First-principles data

According to r2SCAN meta-GGA, tetragonal Al3InAg4Sr2 (space group P-4m2) has a volume of the unit cell (10 atoms) of 228.1 Å³. At the rev-vdW-DF2 level, PdTaNbS6 (space group Cm) shows a conventional cell volume (18 atoms) of 332.1 Å³. At the MACE-MPA-0 (machine-learned potential) level, orthorhombic HgAs2 (space group Pna2_1) shows a unit cell volume (Z = 4) of 346.6 Å³. At the optB88-vdW level, monoclinic PbFBr (space group C2/m) shows a unit-cell volume of 333.4 Å³ and a number of formula units Z of 4. At the r2SCAN meta-GGA level, TiCu3Au2 (space group P4/mmm) shows a unit cell volume of 85.80 Å³ and a number of formula units Z of 1. According to DFT (PBE), cubic Ge (space group Ia-3) has a conventional cell volume (16 atoms) of 357.1 Å³ and a volume per atom of 22.32 Å³. According to EAM (force field), bcc Ni has a unit-cell volume (2 atoms) of 21.93 Å³ and a volume per atom of 10.96 Å³. At the r2SCAN+rVV10 level, hexagonal NiRuV (space group P-6m2) shows a conventional cell volume (3 atoms) of 36.92 Å³. According to rev-vdW-DF2, monoclinic ZrSSe (space group C2/m) has a cell volume V (Z = 4) of 287.7 Å³. At the SevenNet-l3i5 (machine-learned potential) level, orthorhombic Al2YN3 (space group Immm) shows a cell volume V of 129.1 Å³ and a number of atoms in the cell of 12. At the rMS-RPBEl level, orthorhombic InAu (space group Pnma) shows a conventional cell volume of 168.7 Å³ and a number of formula units Z of 4. At the r2SCAN meta-GGA level, Nb3GaSi (space group Cmmm) shows a unit-cell volume (Z = 4) of 326.0 Å³. At the r2SCAN meta-GGA level, orthorhombic Au3Sr2As (space group Fmmm) shows a cell volume (48 atoms) of 1209 Å³ and a volume per atom of 25.18 Å³. At the r2SCAN meta-GGA level, tetragonal Ga2La3 (space group P4/mbm) shows a conventional cell volume (Z = 2) of 298.9 Å³. At the PET-OMat-S (machine-learned potential) level, tetragonal GaIn2P3 (space group I-4m2) shows a unit cell volume (Z = 2) of 293.9 Å³. At the DFT (PBE) level, orthorhombic FeErYSe4 (space group Cmc2_1) shows a unit cell volume (28 atoms) of 664.2 Å³ and a volume per atom of 23.72 Å³. At the PET-OMat-S (machine-learned potential) level, hexagonal ZnPbS2 (space group P6_3mc) shows a unit-cell volume of 216.3 Å³ and a number of atoms in the cell of 8. According to optPBE-vdW, monoclinic HgLi2GeS2Te2 (space group C2) has a cell volume of 423.6 Å³ and a number of formula units Z of 2. According to DFT (PBEsol), MgZrPtAg (space group F-43m) has a unit-cell volume of 282.1 Å³, a number of formula units Z of 4 and a volume per atom of 17.63 Å³. According to r2SCAN meta-GGA, tetragonal RuNb3 (space group P4/mmm) has a unit cell volume of 66.84 Å³, a number of formula units Z of 1 and a volume per atom of 16.71 Å³. At the r2SCAN meta-GGA level, orthorhombic Al2MnTh (space group Cmcm) shows a cell volume (Z = 4) of 341.0 Å³. At the DFT (PBEsol) level, VRh2Sn (space group I4/mmm) shows a volume of the unit cell of 118.5 Å³ and a number of formula units Z of 2. At the HSE06 hybrid DFT level, Cr2Mn (space group Cmcm) shows a unit cell volume of 130.6 Å³ and a number of formula units Z of 4. At the Stillinger-Weber (force field) level, trigonal Cd6S5Te (space group P3m1) shows a volume of the conventional unit cell of 314.3 Å³ and a number of atoms in the cell of 12. According to PBE+U, crocoite (CrPbO4) has a conventional cell volume of 375.1 Å³, a number of formula units Z of 4 and a volume per atom of 15.63 Å³. At the PET-OMat-S (machine-learned potential) level, elpasolite YLiCs2Cl6 shows a unit cell volume (Z = 4) of 1197 Å³. At the r2SCAN meta-GGA level, SrSiTeO6 (space group P-31c) shows a unit cell volume (Z = 2) of 230.9 Å³. According to r2SCAN meta-GGA, hexagonal SnIrHf (space group P-62m) has a unit cell volume of 170.7 Å³ and a number of atoms in the cell of 9. According to PET-OMAD-S (machine-learned potential), anatase-type ZrO2 has a volume of the unit cell of 169.9 Å³ and a number of formula units Z of 4. At the PET-OMat-S (machine-learned potential) level, Mg4Pd5Au (space group P4/mmm) shows a unit cell volume of 162.8 Å³ and a number of formula units Z of 1. According to rev-vdW-DF2, pyrite-type RhSe2 has a unit-cell volume of 222.2 Å³, a number of atoms in the cell of 12 and a volume per atom of 18.52 Å³. According to BEEF-vdW, calcite-type VBO3 has a cell volume V (hexagonal axes, Z = 6) of 276.9 Å³ and a volume per atom of 9.230 Å³.